Calculated properties

Crystal & Symmetry & Case & Method & Remark & Result \\
\hline
Pb$_2$SnS$_3$ & Immm & relaxed from the Imm2 structure & RPA@r²SCAN & doubtful: it includes the strain energy of another functional's geometry & formation energy per atom -0.63 eV per atom \\
Sr2V2O7 & C2/m & (11-1) surface, ending in 2 O over V, from the bulk band edges & HSE & - & VBM depth below vacuum 8.12 eV \\
wurtz-stannite AgCd$_2$GaS$_4$ & - & Ga 2p core electrons, reference: gallium, in space group 64 & r²SCAN & - & E$_B$ referred to the valence-band maximum (VBM) 1116.63 eV; shift in binding energy 0.23 eV; initial-state component of the XPS chemical shift -0.86 eV; relaxation contribution to the binding energy shift 1.09 eV \\
Ca$_2$ScBiO$_6$ & Fm-3m & - & TPSS & - & atomic volume 13.9 Å^3/atom \\
Ba$_5$P$_2$OS & Cmc2$_1$ & - & HSE & - & calculated E$_g$ 1.25 eV \\
Sr$_2$TiS$_8$O$_{28}$ & P2$_1$/c & - & r²SCAN & - & S–O nearest-neighbor distance 1.42 Å; Ti–O nearest-neighbor distance 1.93 Å; Sr–O nearest-neighbor distance 2.54 Å \\
ScZn$_2$Sn$_2$ & Cmcm & - & r²SCAN & - & plasma energy ħω_p 4.63 eV; rms band velocity at the Fermi level 7.77 ×10⁵ m/s; interconnect figure of merit ρλ 19.0 ×10⁻¹⁶ Ω m²; minimum plasma frequency 3.55 eV; highest plasma frequency ω$_p$ in any direction 5.26 eV; ρ$_{0λ}$ along the best axis 14.9 ×10⁻¹⁶ Ω m² \\
C12H20AuF6N4Sb & P-1 & - & r²SCAN+rVV10 & - & average Bader volume per N atom 10.2 Å³; average Bader volume per H atom 6.0 Å³; average Bader volume per Au atom 29.7 Å³; average Bader volume per Sb atom 8.1 Å³; average Bader volume per C atom 9.7 Å³; average Bader volume per F atom 16.0 Å³ \\